DFT-PBE run on cubic ordered Zn₀.₅Cd₀.₅In₂O₄ (F4̄3m) finished: cell volume (56 atoms) = 778.8 Å³, volume per atom = 13.91 Å³
DFT (r2SCAN) run on rhombohedral Al₄C₂Ge (R3m) finished: conventional cell volume (hexagonal axes) = 301.2 Å³, number of atoms in the cell = 21
DFT (r2SCAN) run on FeB-type ThSi finished: volume of the conventional unit cell (Z = 4) = 195.2 Å³
SevenNet-0 (machine-learned potential) run on tetragonal ordered Ti₀.₅Zr₀.₅Zn (P4/mmm) finished: unit-cell volume = 68.29 Å³, number of atoms in the cell = 4
DFT-PBEsol run on orthorhombic VBiTe (Pmn2₁) (remark: not the ground state) finished: volume of the conventional unit cell (Z = 2) = 146.5 Å³
DFT (r2SCAN) run on cubic Fe₃Sn (Pm3̄m) finished: unit-cell volume (Z = 1) = 55.94 Å³
hybrid DFT (HSE06) run on hexagonal BaPbSe₂ (P6₃/mmc) finished: unit cell volume = 261.8 Å³, number of formula units Z = 2
DFT-PBEsol run on tetragonal LaSc₂Ga₂ (I4/mmm) finished: conventional cell volume (Z = 2) = 233.5 Å³
PET-OMat-S (machine-learned potential) run on trigonal MgCdCu₂O₄ (P3m1) finished: volume of the conventional unit cell = 207.9 Å³, number of formula units Z = 2
DFT (r2SCAN) run on rhombohedral MgRh₃Te₆ (R3̄) finished: conventional cell volume (hexagonal axes, Z = 3) = 736.5 Å³, volume per atom = 24.55 Å³
PBE0 run on rhombohedral BeHgS₂ (R3m) finished: volume of the conventional unit cell (hexagonal axes) = 235.0 Å³, number of formula units Z = 3, volume per atom = 19.58 Å³
MACE-MPA-0 (machine-learned potential) run on orthorhombic Cu₇AuIn (Imm2) finished: unit-cell volume = 248.1 Å³, number of formula units Z = 2, volume per atom = 13.78 Å³